Simulation summary

[r2SCAN+D3(BJ)] IOSb (#129): cell volume = 138.0 Å³, number of formula units Z = 2
[r2SCAN] GaAlO3 (Cm): conventional cell volume (20 atoms) = 198.7 Å³
[r2SCAN+U] SrCoRuO5 (C2/c): conventional cell volume = 411.5 Å³, number of formula units Z = 4
[PBEsol] ZnCdSn2O6 (R3): unit cell volume (hexagonal axes) = 358.4 Å³, number of formula units Z = 3, volume per atom = 11.95 Å³
[r2SCAN] ScSn3 (Pm-3m): unit cell volume (Z = 1) = 97.24 Å³
[r2SCAN] rock salt GaN: unit cell volume = 75.40 Å³, number of formula units Z = 4
[r2SCAN] Sr6Ca6SnSi5 (P-6): cell volume V (18 atoms) = 561.8 Å³
[PET-OMat-S (machine-learned potential)] Bi-I: volume of the unit cell (hexagonal axes, 6 atoms) = 219.7 Å³
[PET-OMAD-S+D3(BJ) (machine-learned potential)] 3R-S₂W: unit-cell volume (hexagonal axes, Z = 3) = 148.1 Å³
[HSE06] CuHfZr (#123): cell volume = 115.6 Å³, number of atoms in the cell = 6
[r2SCAN] Nb2V3Tl (Amm2): cell volume (Z = 2) = 197.4 Å³, volume per atom = 16.45 Å³
[PBE] rhombohedral BiI₃ (#148): unit-cell volume (hexagonal axes, 24 atoms) = 1243 Å³
[PBEsol] Zn2Si2PSb3 (C2): conventional cell volume = 396.1 Å³, number of formula units Z = 2, volume per atom = 24.75 Å³
[r2SCAN] HfO₃Zn (#62): unit cell volume (Z = 4) = 224.3 Å³
[PBEsol] C₄Nb₂SiZr (#160): conventional cell volume (hexagonal axes) = 259.3 Å³, number of atoms in the cell = 24
[r2SCAN+rVV10] Ba2SnTe3 (Imm2): volume of the conventional unit cell (Z = 2) = 485.6 Å³
[r2SCAN-L] BrCl₃CsNbO (#1): cell volume = 195.8 Å³, number of atoms in the cell = 7, volume per atom = 27.97 Å³
[r2SCAN] LuInCr2O8 (P-3m1): cell volume = 202.4 Å³, number of atoms in the cell = 12
[PET-OMat-S (machine-learned potential)] NiIr2Si2 (P-3m1): cell volume = 68.73 Å³, number of formula units Z = 1
[r2SCAN] AgAuMo₁₆ (#12): cell volume V = 572.4 Å³, number of formula units Z = 2
[HSE06] Ga₃Pd₂RhY₃ (#189): unit cell volume (9 atoms) = 175.2 Å³
[rVV10] H4SnAs2F2 (C2/m): volume of the unit cell = 280.9 Å³, number of formula units Z = 2, volume per atom = 15.61 Å³
[SevenNet-0 (machine-learned potential)] Mo6SnS8 (R-3): unit cell volume (hexagonal axes, Z = 3) = 853.1 Å³
[PET-OMat-S (machine-learned potential)] AsGa₄NP₂ (#160): unit cell volume (hexagonal axes, Z = 3) = 461.1 Å³
[r2SCAN+D3(BJ)] La₂LuMg₃N₃O₃ (#12): cell volume V = 339.4 Å³, number of atoms in the cell = 24
[MACE-MPA-0 (machine-learned potential)] Al₅Co₂Cu (#6): unit cell volume = 105.4 Å³, number of atoms in the cell = 8, volume per atom = 13.18 Å³
[PBEsol] scheelite-type LuVO4 (I41/a): cell volume (24 atoms) = 269.2 Å³, volume per atom = 11.21 Å³
[vdW-DF2] double perovskite Ba₂CoMoO₆: conventional cell volume = 570.6 Å³, number of atoms in the cell = 40
[r2SCAN] Al₂MoZn (#119): conventional cell volume (Z = 2) = 115.8 Å³, volume per atom = 14.48 Å³
[vdW-DF3-opt2] 1T-CNb₂S₂: volume of the unit cell = 79.25 Å³, number of atoms in the cell = 5, volume per atom = 15.85 Å³
[optB88-vdW] Ge₂Si₄Ti₃ (#21): unit-cell volume = 273.0 Å³, number of atoms in the cell = 18
[PBE+D3(BJ)] MoS₈VW₂ (#187): unit cell volume (Z = 1) = 205.7 Å³